vdW-DF2 gives PtGdSi (I41md) (remark: doubtful: it includes the strain energy of another functional's geometry) an enthalpy of formation of -0.98 eV/atom. r²SCAN+rVV10 shifted to the HSE06 gap gives C14H18BrNO3S (P-1) a refractive index (589 nm, 36° from c) of 1.63, a refractive index at 589 nm for light polarized at 43° to b of 1.77 and a refractive index at 589 nm for light polarized at 28° to a of 1.81. DFT (r2SCAN) predicts that Ga5Pt2Ca (Immm) has an electronic DOS at the Fermi energy of 0.25 per eV per atom. DD-r²SCANH predicts that h-boron nitride (P63/mmc) has a calculated band gap Eg of 6.69 eV. In experiments on it, the band gap is 6.4 eV (hexagonal, approximate). DFT (r2SCAN) gives 21H-silicon carbide (P3m1) a C11 of 523 GPa, a C12 of 110 GPa, a C13 of 52.1 GPa, a C33 of 576 GPa, a C44 of 175 GPa and a C14 of 7.9 GPa. DFT (r2SCAN) predicts that ReZrSi (P-62m) has a total DOS at the Fermi energy calculated with SOC of 0.27 per eV per atom. r²SCAN+U predicts that TlPuO5C (P63/mmc) has a maximum spin moment within an atomic sphere of 2.45 μ_B. DFT (r2SCAN) predicts that Pd12La4Si (Im-3m) has a reflectivity at 450 nm of 48 %, a reflectivity at 550 nm of 47 %, a reflectivity at 633 nm of 43 % and a reflectivity at 650 nm of 43 %. DFT (r2SCAN) gives La5C (R-3m) a N(E) within ~0.2 eV of EF of 1.001 states/eV per atom, an arithmetic mean of the Voigt and Reuss shear moduli of 10.13 GPa, an E_Hill of 27.24 GPa, an elastic stiffness c11 of 63.33 GPa, an elastic stiffness c12 of 23.24 GPa and an elastic stiffness c13 of 9.62 GPa. r²SCAN+rVV10 gives GaCuOS (P21/c) a net spin moment of 0.00 μ_B/atom. DFT (r2SCAN) gives Bi2CaO5 (Cmcm) a reflectivity at 450 nm of 14 %, a reflectivity at 550 nm of 11 %, a reflectivity at 633 nm of 22 % and a reflectivity at 650 nm of 28 %. r²SCAN+U predicts that Ba7CrB6O18 (P-1) has a 300 K effective density of valence-band states NV of 8.2e+20 per cm³, a valence-band separation Ev1 − Ev2 within the VBM spin channel of 0.00 eV and an energy distance to the opposite-spin VBM of 0.03 eV. TM predicts that GaAsO4 (gallium arsenate) (F-43m) (remark: doubtful) has a direction-averaged hole mass mh (harmonic mean) of 2.250 m_e. hybrid DFT (HSE06) gives Sr2V3O9H (P21/m) a calculated band gap Eg of 3.14 eV. DFT (r2SCAN) gives V2CrNa3S6 (C2/m) an enthalpy of formation of -1.30 eV/atom. DFT (r2SCAN) predicts that Nb4Ta4Ti3 (C2/m) has an average QTAIM charge of Ti of 0.97 e, an average QTAIM charge of Ta of -0.47 e and an average QTAIM charge of Nb of -0.26 e. r²SCAN+rVV10 gives BiZrSr (P4/nmm) a V/N of 30.3 Å3/atom. DFT (r2SCAN) gives AuLaO2 (Immm) a me* of 0.61 m_e. hybrid DFT (HSE06) predicts that AlNb2C (R-3m) (+3% (0001) biaxial strain) has a min. optical phonon freq. at Γ (imag. as negative) of 167.1 cm⁻¹. r²SCAN+U gives Mn2CuLiO6 (Cm) a shortest Cu–O distance of 1.84 Å, a shortest Mn–O distance of 1.84 Å and a shortest Li–O distance of 1.97 Å. hybrid DFT (HSE06) gives C12H18N4O6 (P21/c) a calculated min. direct gap of 3.38 eV and a calculated band-gap energy (incl. SOC) of 3.38 eV. DFT (r2SCAN) predicts that GaTi4N2 (Cmcm) has a plasma energy ħω_p of 3.1 eV, an rms Fermi velocity of 0.31 ×10⁶ m/s, a sum of the spin-up and spin-down DOS at the Fermi energy of 0.45 per eV per atom, an electron–phonon mass-enhancement parameter λ of 0.31, a transport e-ph coupling strength (λtr) of 0.34 and an energy below which phonons contribute 50% of the transport coupling constant λtr of 31 meV. optB86b-vdW predicts that SnPb2MgTe3S (Pm) (remark: doubtful: it includes the strain energy of another functional's geometry) has an enthalpy of formation of -0.55 eV/atom. r²SCAN shifted to the HSE06 gap predicts that PrCe2Na3S6 (C2/m) has an index of refraction at 589 nm for light polarized perpendicular to the ab-plane of 2.05, an index of refraction along b at a wavelength of 589 nm of 2.18 and an a-axis refractive index at 589 nm of 2.18. r²SCAN+U predicts that WYBa2O6 (P42/m) has a 1D u_rms(Ba) at 0 K of 0.038 Å, a 1D u_rms(Y) at 0 K of 0.033 Å, a 1D u_rms(W) at 0 K of 0.026 Å and a 1D u_rms(O) at 0 K of 0.064 Å. DFT (r2SCAN) predicts that Ag4Au8Sb (Pmm2) has a total DOS at the Fermi energy calculated with SOC of 0.29 per eV per atom. hybrid DFT (HSE06) gives Al3Li4Si3O12Cl (P-43n) a calculated min. direct gap of 6.94 eV and a calculated band-gap energy (incl. SOC) of 6.92 eV. DFT (r2SCAN) gives MnCu3S4 (I-42m) an enthalpy of formation of -0.49 eV/atom. DFT (r2SCAN) gives fluorine in an interstitial position complexed with fluorine in an interstitial position (F(i)–F(i)) in low quartz (silica) a metastable charge-state transition level (-/2-) referenced to the VBM of 2.43 eV. DFT-PBEsol gives Au2GeSSe2 (Cmc21) a min. optical phonon freq. at Γ (imag. as negative) of 26.88 cm⁻¹. hybrid DFT (HSE06) gives a neutral yttrium vacancy (VY) in Al2ScYN4 (P2/m) (supercell of 32 atoms) (remark: doubtful: the moment doesn't fit the electron count, so bands are partly filled on this k-mesh) a calculated largest gap near EF of 1.462 eV, a calculated gap between the highest occupied and lowest unoccupied levels of 0.000 eV, a total magnetization of the cell of 2.5 μ_B and a maximum atom-resolved spin moment of 0.333 μ_B. DFT (r2SCAN) predicts that HgTiO3 (P21/c) has an enthalpy of formation of -2.10 eV/atom.